r2SCAN+rVV10 gives Ag3BiTe3 (No. 148) an Ag 4d electron count per atom (filled states) of 9.9, a centre of gravity of the occupied Ag 4d states with respect to the top of the valence band of -4.11 eV, a Bi 6s electron count per atom (filled states) of 2.0, a centre of gravity of the occupied Bi 6s states with respect to the top of the valence band of -10.85 eV, a Bi 6p electron count per atom (filled states) of 2.6 and a Te 5s electron count per atom (filled states) of 1.9.